Calculated properties

With Boltzmann equation in r2SCAN, with Ba's mass set to 56.4, we obtain for barium zirconium nitride (Ba4ZrN4) (P-1) (temperature: 300, grain: 20, mass of: Ba, mass: 56.4) a mean lattice thermal conductivity at 300 K by the Boltzmann equation in r2SCAN, with one element's mass changed of 1.34 W/(m K), a lattice thermal conductivity in its best direction at 300 K by the Boltzmann equation in r2SCAN, with one element's mass changed of 1.59 W/(m K), a lattice thermal conductivity in its worst direction at 300 K by the Boltzmann equation in r2SCAN, with one element's mass changed of 1.18 W/(m K), a ratio of the best direction's lattice thermal conductivity to the worst's at 300 K by the Boltzmann equation in r2SCAN, with one element's mass changed of 1.34, a mean lattice thermal conductivity with one isotope of each element at 300 K by the Boltzmann equation in r2SCAN, with one element's mass changed of 1.34 W/(m K) and a mean width of the phonons, as a share of their frequency, at 300 K by the Boltzmann equation in r2SCAN, with one element's mass changed of 7.02 %. With Boltzmann equation in r2SCAN+rVV10, with Ga's mass set to 28, we obtain for CuZn2GaTe4 (I-42m) (temperature: 300, mass of: Ga, mass: 28.0) a mean lattice thermal conductivity at 300 K by the Boltzmann equation in r2SCAN, with one element's mass changed of 12.72 W/(m K), a lattice thermal conductivity in its best direction at 300 K by the Boltzmann equation in r2SCAN, with one element's mass changed of 12.75 W/(m K), a lattice thermal conductivity in its worst direction at 300 K by the Boltzmann equation in r2SCAN, with one element's mass changed of 12.71 W/(m K), a ratio of the best direction's lattice thermal conductivity to the worst's at 300 K by the Boltzmann equation in r2SCAN, with one element's mass changed of 1.00, a mean lattice thermal conductivity with one isotope of each element at 300 K by the Boltzmann equation in r2SCAN, with one element's mass changed of 13.13 W/(m K) and a mean width of the phonons, as a share of their frequency, at 300 K by the Boltzmann equation in r2SCAN, with one element's mass changed of 0.97 %.